Computed values

P-3m1 CaZn2P2 (0001) grown on C2/m As2Te3 (100), coincidence cell 2 by r2SCAN+rVV10 => ideal work of separation (W_sep) 0.289 J/m², minimum interfacial distance 2.79 Å, interfacial dipole shift 0.254 eV